First-principles data

RbCeCdS3 (space group Cmcm) / r2SCAN+rVV10 / energy above the hull (EAH) 29 meV/atom / E_coh per atom 4.27 eV/atom / density 4.24 g/cc
Ag₂HgSiO₄ (space group Fmm2, orthorhombic) / r2SCAN meta-GGA / energy above the hull (EAH) 81 meV/atom / E_coh per atom 4.00 eV/atom / density 7.34 g/cc / DFT+SOC formation energy -1.218 eV/atom